DFT results

Within r2SCAN + SOC, HgAsP in P3m1, trigonal (remark: The undoped crystal's own electrons and holes change the coefficient by 10 μV/K or more up to 10¹⁹ per cm³ at 600 K and up to 10¹⁹ at 900 K, and the second set's often at heavier doping and lower temperature too. Those values, of which some even have their sign reversed, hang on the gap, and on giving electrons and holes the same relaxation time. r2SCAN usually makes a gap too narrow. HSE06 gives these bands a gap of 0.61 eV) is found to have a undoped Seebeck coefficient with scattering by density of states (300 K) of -674 μV/K, a undoped Seebeck coefficient with scattering by density of states (600 K) of -329 μV/K and a undoped Seebeck coefficient with scattering by density of states (900 K) of -207 μV/K.